Simulation summary

Y₃AgGa₂ (#164) / r²SCAN / absorption cross section per particle volume (C_abs/V) for a small sphere immersed in water, 400 to 700 nm 15 μm²/μm³ / absorption cross section per particle volume (C_abs/V) for a small sphere immersed in water, 700 to 1350 nm 5.0 μm²/μm³